Calculated properties

Au2GeO3 [Cc] by r²SCAN → unit cell volume 368.0 Å³, number of atoms in the cell 24
InGaO3 [R32] by SevenNet-l3i5 (machine-learned potential) → unit cell volume (hexagonal axes, Z = 6) 349.4 Å³, volume per atom 11.65 Å³
C15 CaPd2 [Fd-3m] by AM05 → unit-cell volume (24 atoms) 438.0 Å³
LuTb4Co2As [I4/mcm] by PBE → unit cell volume (32 atoms) 725.1 Å³
HfTiTaN3 [P3m1] by PET-MAD-S 1.6 (machine-learned potential) → volume of the unit cell (6 atoms) 63.79 Å³
PbMgF6 [R-3] by r²SCAN → volume of the conventional unit cell (hexagonal axes) 329.8 Å³, number of atoms in the cell 24
Mn2FeGa [F-43m] by PBEsol (remark: doubtful) → cell volume 182.6 Å³, number of formula units Z 4, volume per atom 11.41 Å³
LaRhP [P63/mmc] by r²SCAN → cell volume V (Z = 2) 123.8 Å³, volume per atom 20.63 Å³